First-principles data

When NbCaO4 in #14 is calculated with DFT-HSE06, the formation enthalpy is -2.69 eV atom⁻¹. We ran DFT-r2SCAN on L12 Mn3Ge in Pm-3m and found that its interband ε2 at 3 eV is 12 and its interband ε2 at 5 eV is 9.5. When AgNiPt4 in #123 (spins alternating (110) planes) is calculated with DFT-r2SCAN, the magnetic moment is 0.00 Bohr magnetons per atom. We ran DFT-PBEsol on Sc2GeSe in #166 (+2.25% shear strain between [0001] and [1-100]) and found that its lowest zone-center optical phonon frequency (negative if imaginary) is 149.3 1/cm. When Pm-3m LaAlO3(110) on F-43m CdSe(110) is calculated with r²SCAN+rVV10, the work of separation is 0.514 J/m2, the shortest interatomic distance across the interface is 2.20 angstrom and the dipole potential step across the interface is -0.516 eV. When the Nb_Pb[0] defect in NbHfPb2O6 in #107 (30-atom cell, from the pure elements) is calculated with MACE-MPA-0 (machine-learned potential), the formation enthalpy is 0.37 eV. When BiPr2N in #129 is calculated with r²SCAN+rVV10, the volume per atom is 26.6 Å^3/atom. When Mo4Rh2Ir3 in C2/m is calculated with DFT-r2SCAN, the molybdenum 4d density of states at the Fermi energy per eV per molybdenum atom is 0.86, the rhodium 4d density of states at the Fermi energy per eV per rhodium atom is 0.56 and the iridium 5d density of states at the Fermi energy per eV per iridium atom is 0.53. We ran DFT-r2SCAN on AlCo4Mn3 in #229 and found that its magnetic moment is 1.51 Bohr magnetons per atom. We ran r²SCAN+rVV10 on I4/mcm Ta2Ni(110) on Pmmn Cu3Al(001) and found that its work of separation is 4.60 J/m2, its shortest interatomic distance across the interface is 2.59 angstrom and its contact potential difference (CPD) is -0.637 eV. When a RhAl4F15(10-14) slab in #148 is calculated with DFT-r2SCAN, the E_surf is 1.19 J/m2. When NiSbAs in Pmn21 is calculated with DFT-r2SCAN, the interband ε2 at 0.5 eV is 37, the interband ε2 at 0.75 eV is 25, the interband ε2 at 1 eV is 24, the interband ε2 at 1.25 eV is 24, the interband ε2 at 1.5 eV is 29 and the interband ε2 at 2 eV is 34. We ran DFT-r2SCAN on Al4GaMo in #182 and found that its volume per atom is 15.1 Å^3/atom. When the N_i defect in NbSr2N3 in #15 (in the growth that favours it most) is calculated with r²SCAN with HSE06 band edges (remark: further charges may be stable), the formation energy E_f of the defect with charge -3 for a Fermi level at the top of the valence band is 10.39 eV. When SnHgSrBa in #216 is calculated with DFT-r2SCAN, the VRH Poisson's ratio is 0.221, the speed of sound (longitudinal, polycrystalline) is 3.028 km/s, the polycrystalline transverse sound velocity is 1.812 km/s and the θD from elastic constants is 182.2 K. When BaZnGe3O8 in R-3m (temperature: 300) is calculated with Boltzmann equation in PET-OMat, on a structure that the potential relaxed and DFT didn't, the relative coherence contribution to the lattice thermal conductivity at room temperature (BTE, machine-learned potential) is 11.79 %, the 4ph share of the total scattering rate of heat-carrying phonons at room temperature (phonon BTE with an ML potential) is 3.7 %, the Λ at κ_cum/κL = 0.5 (MLP-based phonon BTE, 300 K) is 9.7 nm, the κph(300 K) along a from Boltzmann transport with a machine-learned force field is 4.11 W/m-K, the lattice contribution to the thermal conductivity along b at room temperature (Boltzmann transport, ML interatomic potential) is 4.11 W/m-K and the phonon thermal conductivity along the c axis at room temperature from the BTE with an ML potential is 2.32 W/m-K. When the Al_Zn defect in BeZn3Se4 in #121 (site 4d at 0 0.5 0.25, in the growth that favours it most) is calculated with r²SCAN with HSE06 band edges (remark: further charges may be stable), the formation energy E_f of the defect with charge +1 for a Fermi level at the top of the valence band is -1.54 eV and the formation energy E_f of the defect with charge -1 for a Fermi level at the top of the valence band is 4.30 eV. We ran DFT-r2SCAN on Ca2ZnAl2 in C2/m and found that its elastic modulus c46 is 1.9 GPa. We ran DFT-r2SCAN on a PdNi2Sc6(110) slab in #71 (no spin) and found that its E_surf is 1.33 J/m2. We ran DFT-PBEsol on a Fe2MoV(110) slab in #123 (7.7 Å film) and found that its electron work function is 4.73 eV. When Ti4K4OBr12 in #12 is calculated with r²SCAN+U+rVV10, the 3p orbital population per K atom (occupied states) is 6.0, the normalized first moment of the occupied K 3p projected density of states about the VBM is -13.78 eV, the 3d orbital population per Ti atom (occupied states) is 2.5, the normalized first moment of the occupied Ti 3d projected density of states about the VBM is -1.96 eV, the 2p orbital population per O atom (occupied states) is 5.0 and the normalized first moment of the occupied O 2p projected density of states about the VBM is -5.44 eV. We ran DFT-r2SCAN on ordered In0.75Ga0.25As in #139 (at 0.5 GPa) and found that its volume per atom is 21.9 Å^3/atom. When CoFe2Ti3 in #164 is calculated with DFT-r2SCAN (remark: metallic, and in good metals electrons carry most of the heat), the B/G ratio is 1.60, the longitudinal acoustic velocity is 6.29 km/s, the transverse wave speed cT is 3.67 km/s, the average speed of sound is 4.07 km/s, the θD is 513 K and the minimum lattice contribution to the thermal conductivity is 1.4 W/m-K. When ScYN2 in #12 is calculated with DFT-r2SCAN, the lowest zone-center optical phonon frequency (negative if imaginary) is 81.42 1/cm. When BiAuCs2 in #63 (+3% biaxial strain in the (100) plane, other dimensions held) is calculated with M11, the computed bandgap is 4.74 eV. When ScTaFe2 in P4/mmm is calculated with DFT-r2SCAN, the electronic DOS at the Fermi energy is 0.30 per eV per atom. When Y2ZrN2S2 in P21/m is calculated with r²SCAN+rVV10, the ρ is 4.68 g/cc, the energy above the convex hull of competing phases is 19 meV/atom and the E_coh per atom is 6.52 eV atom⁻¹. When non-crystalline Hf0.74La0.26O0.916N0.636 is calculated with r²SCAN+rVV10 (remark: a learned potential made the glass), the dielectric constant (electronic part) is 5.50 and the ε(0) is 24.8. When antifluorite K2S is calculated with r²SCANh, the lattice constant a is 7.406 angstrom. Experiment gives it a = 7.4 Å (cF12). We ran DFT-r2SCAN on CuNa2AsS4 in #82 and found that its energy separation ΔE to the next valence band is 0.41 eV. We ran DFT-r2SCAN on Pd2TmGe in #62 and found that its colour parameter L* is 78, its a* value is -1, its b* coordinate in CIELAB colour space is 5 and its CIELAB chroma is 5. When Co6Zn2CN in P4/mmm is calculated with DFT-r2SCAN, the principal EFG component Vzz at the Zn site is -0.03 ×10²¹ V/m², the principal EFG component Vzz at the C site is -0.13 ×10²¹ V/m², the electric field gradient asymmetry η at the carbon nucleus is 0.00, the principal EFG component Vzz at the N site is 0.10 ×10²¹ V/m², the electric field gradient asymmetry η at the nitrogen nucleus is 0.00 and the modulus of the nitrogen nuclear quadrupole coupling e²Qq/h is 0.051 MHz.